Calculated properties

crystal  space group  functional  remark  result
Cu$_{2}$NiTi$_{3}$(PO$_{4}$)$_{6}$  P1, #1  r²SCAN+U  -  unit cell volume 432.0 Å³; number of atoms in the cell 36
GeSn$_{4}$S$_{2}$Te$_{3}$  I4/mmm, #139  r2SCAN  -  unit cell volume 564.7 Å³; number of formula units Z 2
SrCaMg$_{2}$Si$_{2}$  P4/nmm, #129  r2SCAN  -  unit cell volume 294.0 Å³; number of atoms in the cell 12
Mo$_{3}$Ru$_{2}$Cu$_{3}$  P$\bar{4}$m2, #115  WC  -  unit cell volume 108.5 Å³; number of atoms in the cell 8; volume per atom 13.56 Å³
TaRu2Pt  C2/m  WC  -  unit cell volume 117.3 Å³; number of formula units Z 2; volume per atom 14.67 Å³
UTl₂I₂Br₄  C2/m  r²SCAN+U  -  unit cell volume 706.1 Å³; number of atoms in the cell 18; volume per atom 39.23 Å³
K$_{3}$NbO$_{8}$  I$\bar{4}$2m, #121  SevenNet-0 (machine-learned potential)  -  unit cell volume 390.4 Å³; number of atoms in the cell 24; volume per atom 16.27 Å³
Sn$_{2}$SeTe  R$\bar{3}$m, #166  r²SCAN0  -  unit cell volume (hexagonal axes) 709.6 Å³; number of formula units Z 6
Mn$_{2}$Al$_{3}$Ga$_{3}$  C222, #21  HISS  doubtful  unit cell volume 259.3 Å³; number of formula units Z 2
BaMo$_{3}$Te$_{3}$  P6$_{3}$/m, #176  r²SCAN+rVV10  -  unit cell volume 363.3 Å³; number of atoms in the cell 14
Mn$_{4}$Al$_{4}$SiGe$_{3}$  I4mm, #107  r2SCAN  -  unit cell volume 350.5 Å³; number of formula units Z 2
Sc$_{4}$AuIn$_{3}$  P4/mmm, #123  PBEsol  -  unit cell volume 166.6 Å³; number of formula units Z 1; volume per atom 20.83 Å³